First-principles data

1. Fe2 O5 Rb4 (C2/c): PBE+U cell volume 922.7 Å³, number of atoms in the cell 44
2. As2 Ca1 La1 Ni2 (P-3m1): SevenNet-0 (machine-learned potential) cell volume (6 atoms) 120.8 Å³